* stannite-type Cu$_2$ZnGeSe$_4$, shear strain of +1.8% between the [001] and [100] directions: DFT-PBEsol softest optical mode frequency at q = 0 (negative if unstable) 59.24 cm⁻¹
* Ru$_2$PtAl$_3$ (Cmmm): DFT-PBEsol softest optical mode frequency at q = 0 (negative if unstable) 111.4 cm⁻¹
* MgInGa$_4$Se$_8$ (F-43m): DFT-HSE06 softest optical mode frequency at q = 0 (negative if unstable) 49.40 cm⁻¹
* Hg2GeSiAs4 (I-4), -1% uniaxial strain along [001]: PET-OMat-S (machine-learned potential) softest optical mode frequency at q = 0 (negative if unstable) 24.15 cm⁻¹
* Ga$_3$Al$_2$AsSb$_4$ (Imm2): DFT-r2SCAN softest optical mode frequency at q = 0 (negative if unstable) 48.78 cm⁻¹
* Ba$_4$BiO$_6$ (R-3c): DFT-PBEsol softest optical mode frequency at q = 0 (negative if unstable) -235.2 cm⁻¹
* Ga$_2$SiTe (I-42d), uniaxial strain ε = -1% along [001]: DFT-r2SCAN softest optical mode frequency at q = 0 (negative if unstable) 64.63 cm⁻¹
* Pt2Cu5Ni (I4/mmm), -2% biaxial strain in the (100) plane: EAM (force field) softest optical mode frequency at q = 0 (negative if unstable) 65.74 cm⁻¹
* NiAuIn (Imma), uniaxial strain ε = +1% along [010]: DFT-r2SCAN softest optical mode frequency at q = 0 (negative if unstable) 20.32 cm⁻¹
* Rb$_2$PdF$_6$ (P-3m1): vdW-DF2 softest optical mode frequency at q = 0 (negative if unstable) 73.08 cm⁻¹
* NiAs-type AlP (P6$_3$/mmc), under 2 GPa: MACE-MPA-0 (machine-learned potential) softest optical mode frequency at q = 0 (negative if unstable) 162.2 cm⁻¹
* MgCd$_2$STe$_2$ (P3m1): PBEsol+SOC softest optical mode frequency at q = 0 (negative if unstable) 25.64 cm⁻¹
* CaSb2S3O (Cm), on the lattice of CaIn2S3O: DFT-PBEsol softest optical mode frequency at q = 0 (negative if unstable) -88.70 cm⁻¹
* Pb$_3$SnS$_4$ (R-3m), under biaxial strain of +2.4% in the (0001) plane, other dimensions fixed: DFT-PBEsol softest optical mode frequency at q = 0 (negative if unstable) -44.73 cm⁻¹
* K2LiBi (Cmcm): DFT-PBEsol softest optical mode frequency at q = 0 (negative if unstable) 44.90 cm⁻¹
* Cs$_2$MoF$_5$ (P4/mmm), (001) plane strained biaxially by +0.75%: PET-OMat-S (machine-learned potential) (remark: not the ground state) softest optical mode frequency at q = 0 (negative if unstable) 33.69 cm⁻¹
* Sr$_3$In$_2$SnGe (Imm2): SevenNet-l3i5 (machine-learned potential) softest optical mode frequency at q = 0 (negative if unstable) 19.36 cm⁻¹
* Nb5Mo3 (P4/mmm), at 3 GPa: DFT-r2SCAN softest optical mode frequency at q = 0 (negative if unstable) 52.87 cm⁻¹
* rutile-type ZrO$_2$, under 4 GPa: PET-OMat-S (machine-learned potential) softest optical mode frequency at q = 0 (negative if unstable) 46.64 cm⁻¹, average lattice thermal conductivity at 300 K 15.67 W m-1 K-1, phonon thermal conductivity κ$_{ph}$ in the plane normal to c at 300 K 13.79 W m-1 K-1, κ$_L$,c(300 K) 19.43 W m-1 K-1, mean phonon thermal conductivity κ$_{ph}$ at 300 K, excluding phonon-isotope scattering 15.87 W m-1 K-1; vs observed: ZrO2 (cubic, Fm-3m) at ambient pressure: thermal conductivity 2.09 W/(m K) (ceramic, approximate); ZrO2 (phase not stated) at ambient pressure: thermal conductivity 2 W/(m K) (273 to 1473 K), thermal conductivity 2.1 W/(m K) (ceramic, 298 K)
* LaNiAl3 (I-4m2), on the lattice of LaNiGa3: SevenNet-l3i5 (machine-learned potential) softest optical mode frequency at q = 0 (negative if unstable) 66.65 cm⁻¹
* RuRhP (F-43m): DFT-PBEsol softest optical mode frequency at q = 0 (negative if unstable) 219.0 cm⁻¹, EPC constant λ 0.505, electron mean free path at 300 K 5.412 nm
* BaY$_2$Si$_6$ (R-3m): PET-OMat-S (machine-learned potential) softest optical mode frequency at q = 0 (negative if unstable) -60.35 cm⁻¹
* Ag$_2$ZnGa$_2$S$_5$ (Cm): PET-MAD-S 1.6 (machine-learned potential) softest optical mode frequency at q = 0 (negative if unstable) 33.66 cm⁻¹
* InAl$_3$P$_3$Bi (P3m1), under 4.5 GPa: HSEsol softest optical mode frequency at q = 0 (negative if unstable) 33.92 cm⁻¹